According to DFT (r2SCAN), the (110) surface of ZnSc2S4 (Fd-3m) (ending in half a plane of ScS2 over ZnScS2, from the bulk band edges) has a surface ionization energy of 6.30 eV.

According to r²SCAN with HSE06 band edges, interstitial lithium in 2H delafossite AgCoO₂ (in the growth that favours it most) has a formation energy with Fermi level at valence band top (charge +1) of 0.89 eV.

According to r²SCAN shifted to the HSE06 gap, Cs₃OsO₅ (No. 63) has a refractive index at long wavelengths of 1.95, an electronic permittivity of 3.82, a refractive index at 589 nm of 2.01, a birefringence at long wavelengths of 0.198, a birefringence at 589 nm of 0.305 and an onset of direct absorption at 1 per μm of 1.63 eV.

According to r²SCAN+rVV10, P-62m TaN(10-11) on F-43m BeS(110) (remark: this method failed a lab check: work of separation) has a work of separation of 1.34 J/m².

According to DFT (r2SCAN), MgAl₂ (No. 194) has a mean Bader charge (Mg) of 1.53 e and a mean Bader charge (Al) of -0.76 e.

At the DFT (r2SCAN) level, LaMnNiSi₂ (No. 119) shows a site moments (La) of 0.04 μB, a site moments (Mn) of 3.49 μB, a site moments (Ni) of 0.31 μB and a site moments (Si) of -0.05 μB.

According to BEEF-vdW, a (112̄0)-oriented HgInPSe surface (No. 160) (10.5 Å film) (remark: doubtful: it includes the strain energy of another functional's geometry) has a surface energy of 0.38 J/m².

According to r²SCAN+rVV10, Cu₂As₂Se₅ (No. 12) (at 300 K) has a frequency below which heat is carried (50%) of 33 cm-1 and a frequency below which heat is carried (90%) of 104 cm-1.

According to DFT (r2SCAN), ordered YMg₀.₇₅Zn₀.₂₅ (No. 123) has a mean Bader charge (Y) of 1.12 e, a mean Bader charge (Mg) of -0.88 e and a mean Bader charge (Zn) of -1.82 e.

At the r²SCAN+rVV10 level, P4/mmm TiAl(110) grown on Fm3̄m CaS(100) shows a shortest distance across of 2.59 Å and an interface dipole of 1.39 eV.

According to DFT (r2SCAN), Mn4CoCu7Al4 (P-43m) (remark: doubtful: it includes the strain energy of another functional's geometry) has an energy of formation of -0.25 eV per atom.

At the hybrid DFT (HSE06) level, monoclinic NdNbO₄ shows an electronic permittivity of 4.18, a refractive index of 2.04, a birefringence of 0.091, a reflectance below the gap of 0.118 and an electronic polarisability of 9.88 Å³ per formula unit.

At the r²SCANh level, Sr2MnGe3(PO4)6 (P-1) shows a density of 3.98 g/cm³ and an energy above competing phases of 28 meV/atom.

According to DFT (r2SCAN), In4Al3As4P3 (R3m) (at 1.5 GPa) has a mean electron mass of 0.10 electron masses.

At the DFT (r2SCAN) level, Y₈FeIn₃ (No. 186) shows an electrons per atom (filled shells, Y 4d) of 2.0, a band centre from the Fermi level (filled shells, Y 4d) of -1.32 eV, an electrons per atom (filled shells, Fe 3d) of 6.7, a band centre from the Fermi level (filled shells, Fe 3d) of -2.11 eV, an electrons per atom (filled shells, In 5s) of 1.2 and a band centre from the Fermi level (filled shells, In 5s) of -5.72 eV.

According to r²SCAN+rVV10, V₃O₆(AsO₄) (No. 115) has a mean Bader basin volume (V) of 6.9 Å³, a mean Bader basin volume (As) of 7.5 Å³ and a mean Bader basin volume (O) of 14.4 Å³.

At the DSH level, AgAlSnS4 (I-4) shows a theoretical smallest direct gap of 3.462 eV.

At the hybrid DFT (HSE06) level, Bi on Si's site in amorphous SiO2 (remark: this method failed its lab check; a learned potential made the glass; HSE06 spreads holes too much in silica; often metastable) shows a standard deviation over sites of the transition level above valence band (-1/-2) of 0.55 eV.

According to spin-polarised G₀W₀@HSE06 (with r²SCAN+U's spin-orbit coupling added), Li3Cu3Ni2O8 (R-3m) (start: HSE06) has a band gap by G0W0 from HSE06 with spin-orbit coupling of 2.20 eV and a margin from the conduction edge up to the lowest empty d level by G0W0 from HSE06 with spin-orbit coupling of 0.00 eV.

At the DFT (r2SCAN) level, a hafnium dopant on a niobium site (next to 13 Nb and 1 Pd) in Nb₂Pd (No. 129) (1 in 16) shows a density of states within about 0.4 eV of the Fermi level of 0.832 states/eV per atom.

According to DFT (r2SCAN), TaCuAu₄ (No. 123) has a plasma frequency of 6.05 eV, a rms Fermi velocity of 7.26 ×10⁵ m/s, a resistivity times mean free path of 10.4 ×10⁻¹⁶ Ω m², a lowest plasma frequency of 4.62 eV, a highest plasma frequency of 6.65 eV and a resistivity times mean free path along best axis of 8.69 ×10⁻¹⁶ Ω m².

At the DFT (r2SCAN) level, Zr₅Ga₂Sb₂ (No. 64) shows an elastic constant (C11) of 201 GPa, an elastic constant (C12) of 64.2 GPa, an elastic constant (C13) of 63.3 GPa, an elastic constant (C22) of 206 GPa, an elastic constant (C23) of 62.9 GPa and an elastic constant (C33) of 204 GPa.

At the DFT (r2SCAN) level, Pd₃AgGa₂ (No. 123) (remark: metallic, and in good metals electrons carry most of the heat) shows a bulk over shear modulus of 3.48, a longitudinal sound speed of 4.40 km/s, a transverse sound speed of 2.01 km/s, a mean sound speed of 2.26 km/s, a Debye temperature of 273 K and a minimum lattice thermal conductivity of 0.77 W/(m K).

According to r²SCAN+rVV10, Nd₂NCl₂ (No. 164) has an energy of formation of -2.21 eV per atom.